{"compound": "3R-AlCuO₂", "method": "DFT-HSE06", "net moment per formula unit [μB]": 0.00}
{"compound": "SrUF6", "space_group": "Fm-3m", "method": "r2SCAN+U", "net moment per formula unit [μB]": 2.0}
{"compound": "orthorhombic BeSbAs", "space_group": "Pna2₁", "method": "DFT-r2SCAN", "net moment per formula unit [μB]": 0.00}
{"compound": "monoclinic GaAgLiF₆", "space_group": "C2/c", "method": "DFT-r2SCAN", "net moment per formula unit [μB]": 0.00}
{"compound": "monoclinic Sr₃Tl₄O₅", "space_group": "P2₁/m", "method": "DFT-HSE06", "net moment per formula unit [μB]": 0.00}
{"compound": "tetragonal Cu₂BaO₂", "space_group": "I4₁/amd", "method": "DFT-PBE", "net moment per formula unit [μB]": 0.00}
{"compound": "tetragonal MoCu₂Li₂S₄", "space_group": "I-42m", "method": "DFT-PBEsol", "remark": "another spin order may be lower", "net moment per formula unit [μB]": 1.88}
{"compound": "Sc3MnSi3", "space_group": "C2/m", "method": "DFT-r2SCAN", "net moment per formula unit [μB]": 0.00}
{"compound": "orthorhombic Al₄AgTe₇", "space_group": "Pmn2₁", "method": "r2SCAN+rVV10", "net moment per formula unit [μB]": 0.98}
{"compound": "Fe2TaTe4", "space_group": "I-42m", "method": "DFT-r2SCAN", "net moment per formula unit [μB]": 0.00}
{"compound": "triclinic ReCaBr₅Cl", "space_group": "P1", "method": "DFT-r2SCAN", "remark": "not the ground state", "net moment per formula unit [μB]": 3.00}
{"compound": "rhombohedral CuBaF₆", "space_group": "R-3m", "method": "DFT-HSE06", "net moment per formula unit [μB]": 1.00}
{"compound": "cubic Fe₃Ge", "space_group": "Pm-3m", "method": "DFT (LDA)", "net moment per formula unit [μB]": 6.22}
{"compound": "La2Te2S", "space_group": "Cmc21", "method": "r2SCANh", "net moment per formula unit [μB]": 0.00}
{"compound": "monoclinic Mo₂Zn₃O₉", "space_group": "P2₁/m", "method": "r2SCAN+rVV10", "net moment per formula unit [μB]": 0.00}
{"compound": "trigonal Mn₄NBr₅", "space_group": "P31m", "method": "r2SCAN+U+rVV10", "net moment per formula unit [μB]": 0.00}
{"compound": "rhombohedral Ir₄Ge₃Sb₆Te₃", "space_group": "R-3", "method": "DFT-r2SCAN", "net moment per formula unit [μB]": 0.00}
{"compound": "tetragonal Ti₂Am₂O₅S₂", "space_group": "I4/mmm", "method": "DFT-r2SCAN", "net moment per formula unit [μB]": 12.00}
{"compound": "rhombohedral LaPb₂ClF₆", "space_group": "R3m", "method": "r2SCANh", "net moment per formula unit [μB]": 0.00}
{"compound": "BaNi2Nb2O9", "space_group": "Cmc21", "method": "DFT-r2SCAN", "remark": "another spin order may be lower", "net moment per formula unit [μB]": 2.93}
{"compound": "Ba5Re3O15Cl", "space_group": "P63cm", "method": "DFT-r2SCAN", "net moment per formula unit [μB]": 0.00}
{"compound": "rhombohedral Mn₆Li₅O₁₆", "space_group": "R32", "method": "DFT-r2SCAN", "net moment per formula unit [μB]": 15.00}
{"compound": "triclinic PuAgK₂Cl₈", "space_group": "P-1", "method": "r2SCAN+U", "net moment per formula unit [μB]": 0.00}
{"compound": "V2CoOs", "space_group": "P4/mmm", "method": "DFT-r2SCAN", "net moment per formula unit [μB]": 0.00}